Calculated properties

1. Y₅Cu₂Ag in I4/mcm, tetragonal: DFT-r2SCAN net moment 0.79 μB/formula unit
2. Hg₂InSe₃Br in P1, triclinic: r²SCAN+rVV10 net moment per formula unit 0.00 μB
3. Ti₂GaGe₃ in C222, orthorhombic: DFT-r2SCAN magnetic moment 0.00 μB per formula unit
4. CsTi₆Ge₆Te₆ in Fmmm, orthorhombic: DFT-r2SCAN total magnetic moment per formula unit 0.00 μB
5. NiTi₂O₅ in Cmcm, orthorhombic: r²SCAN+U magnetic moment 0.00 μB per formula unit
6. iron monoxide (FeO) in C2/c, monoclinic: r²SCAN+U magnetic moment per formula unit 0.00 μB
7. Co₃Cu₃Sn₂ in Amm2, orthorhombic: RPBE (remark: another spin order may be lower) magnetic moment per formula unit 2.65 μB
8. CaCuO₂ in Cmmm, orthorhombic: DFT-r2SCAN net magnetic moment 0.00 μB/formula unit
9. Mn2RhZn in I4/mmm: DFT-r2SCAN magnetic moment 0.00 μB per formula unit
10. NaAgCdSe₂ in P3m1, trigonal: DFT-r2SCAN total spin moment 0.00 μB/formula unit
11. Np₂ClF₆ in Immm, orthorhombic: DFT-r2SCAN magnetic moment 7.00 μB per formula unit
12. NdAuSb₂ in P4/nmm, tetragonal: BEEF-vdW (remark: other calculations of this phase find no net moment) total magnetization 3.27 μB per formula unit
13. Ti₂ReMoS₈ in P3m1, trigonal: PBE+D3(BJ) net magnetic moment 0.49 μB per formula unit
14. CsSe₃S₃ in P1, triclinic: r²SCAN+rVV10 magnetic moment per formula unit 0.00 μB
15. Rh₂Ni in P3̄m1, trigonal: DFT-r2SCAN (remark: another spin order may be lower) total magnetic moment per formula unit 1.04 μB
16. Ta₄Ge in P2₁/c, monoclinic: DFT-r2SCAN net moment 0.00 μB/formula unit